Calculated properties

Formula	Symmetry	System	lab value	Theory	Remark	Result
TaMo2CrO6	R3	-	-	r²SCAN+rVV10	doubtful	formation energy per atom -2.10 eV per atom
3C-SiC	-	-	static permittivity 10 (3C)	RPBE	-	εs 10.4
As5 Ge2 Si5	P2/m	-	-	r²SCAN0	-	computed band gap Eg 2.57 eV
AlB2-type CrB2	P6/mmm	-	formation enthalpy -31 kcal/mol (C32, hexagonal)	rVV10	-	formation energy per atom -0.29 eV per atom
Br1 F4 K1	I4/mcm	-	-	r²SCAN	-	band gap pressure coefficient -3.8 meV/GPa; computed bandgap volume deformation potential αV 0.09 eV; computed logarithmic volume derivative of the minimum direct bandgap -0.11 eV; bulk modulus (K) 24.4 GPa
trirutile Fe2TeO6	-	neutral tellurium vacancy (V_Te), Te-rich	-	r²SCAN+U	-	defect formation energy (no ionic relaxation) 13.62 eV; net magnetic moment change Δμ 2 μ_B
Ba1 In2 Zn2	I4/mmm	-	-	r²SCAN	-	λ at the reflectance dip 720 nm; minimum reflectance of the dip 50 %
Ba6Ru2ON6	R-3	-	-	HSE	-	computed band gap Eg 0.72 eV